DFT results

| Compound | Symmetry | Method | Result |
|---|---|---|---|
| MgZnO₂ | P4/mmm | PW91 | volume of the conventional unit cell 39.52 Å³; number of atoms in the cell 4 |
| BiSbSe₂S₂ | Cmc2₁ | r2SCAN+rVV10 | volume of the conventional unit cell (Z = 4) 626.9 Å³ |
| Co₃O₂F₄ | P2₁ | r2SCAN+U | volume of the conventional unit cell 196.4 Å³; number of formula units Z 2; volume per atom 10.91 Å³ |
| PbBAsS₄ | P2₁ | r2SCAN+rVV10 | volume of the conventional unit cell (14 atoms) 316.5 Å³ |
| La₄RuRh | C2/c | r2SCAN | volume of the conventional unit cell 746.2 Å³; number of atoms in the cell 24 |
| Hf₄Fe₃Ir | P4/mmm | PBEsol | volume of the conventional unit cell (8 atoms) 123.2 Å³ |
| NaAu₃VTe₄ | P-43m | PBEsol | volume of the conventional unit cell 264.9 Å³; number of formula units Z 1; volume per atom 29.44 Å³ |
| EuAg₃MgIr₃(SO₄)₈ | C2/m | HSEsol | volume of the conventional unit cell 1196 Å³; number of atoms in the cell 96 |